DFT results

| Compound | Space group | Method | Result |
|---|---|---|---|
| C10H20O2Si | P-1 | r²SCAN+rVV10 | field gradient Vzz (Si) -4.76 ×10²¹ V/m²; field gradient's asymmetry (Si) 0.72 |
| CaNiRhAs$_{2}$ | P4/nmm | r²SCAN | shear modulus 44.5 GPa; Young's modulus 119 GPa; Poisson ratio 0.34; density 6.96 g/cm³; hydrostatic bulk modulus 121 GPa; universal anisotropy index 0.24 |